DFT (r2SCAN) predicts that Ho2PmLi3S6 (C2/m) has a number of 5d electrons per promethium atom in filled states of 1.8, a number of 5d electrons per holmium atom in filled states of 1.8, a number of 3p electrons per sulfur atom in filled states of 4.9 and a S 3p-band center vs. VBM (occupied states) of -1.76 eV. r2SCAN+rVV10 predicts that Sr3Ba3As4P2 (P-62m) has a number of 3p electrons per phosphorus atom in filled states of 4.5 and a P 3p-band center vs. VBM (occupied states) of -1.94 eV. r2SCAN+rVV10 predicts that C18H12N6 (P-1) has a number of 2p electrons per carbon atom in filled states of 2.7, a C 2p-band center vs. VBM (occupied states) of -4.63 eV, a number of 1s electrons per hydrogen atom in filled states of 0.7, a H 1s-band center vs. VBM (occupied states) of -5.51 eV, a number of 2p electrons per nitrogen atom in filled states of 3.6 and a N 2p-band center vs. VBM (occupied states) of -3.06 eV. DFT (r2SCAN) gives YIrZn2 (Pnma) a number of 4d electrons per yttrium atom in filled states of 2.3, a band center ε_4d − EF of occupied Y states of -2.76 eV, a number of 5d electrons per iridium atom in filled states of 8.4, a band center ε_5d − EF of occupied Ir states of -2.70 eV, a number of 3d electrons per zinc atom in filled states of 9.9 and a band center ε_3d − EF of occupied Zn states of -7.30 eV. DFT (r2SCAN) predicts that GaAu2Ag4 (Cmmm) has a number of 4d electrons per silver atom in filled states of 9.9, a band center ε_4d − EF of occupied Ag states of -4.69 eV, a number of 5d electrons per gold atom in filled states of 9.7, a band center ε_5d − EF of occupied Au states of -4.90 eV, a number of 4s electrons per gallium atom in filled states of 1.5 and a band center ε_4s − EF of occupied Ga states of -6.83 eV. DFT (r2SCAN) gives InRh2Hf2 (P4/mbm) a number of 5p electrons per indium atom in filled states of 2.3 and a band center ε_5p − EF of occupied In states of -3.02 eV. DFT (r2SCAN) predicts that GaAu8Ag2 (C2/m) has a number of 4p electrons per gallium atom in filled states of 2.4 and a band center ε_4p − EF of occupied Ga states of -4.45 eV. DFT (r2SCAN) predicts that Ir4NiSc5 (P4/mmm) has a number of 3d electrons per scandium atom in filled states of 1.9, a band center ε_3d − EF of occupied Sc states of -2.79 eV, a number of 3d electrons per nickel atom in filled states of 8.9, a band center ε_3d − EF of occupied Ni states of -2.07 eV, a number of 5d electrons per iridium atom in filled states of 8.1 and a band center ε_5d − EF of occupied Ir states of -3.04 eV.